At the r2SCAN+rVV10 level, Nb$_2$AlC(0001) grown on cubic GeTe(111) (remark: this method failed a lab check: work of separation) shows a work of separation (WoS) of 2.82 J/m².
According to r2SCAN+rVV10, BaMoO$_4$(001) grown on Na$_3$AgO$_2$(001) has a work of separation (WoS) of 0.63 J/m², a shortest interfacial contact distance of 2.19 Å and an interface dipole potential of 2.54 eV.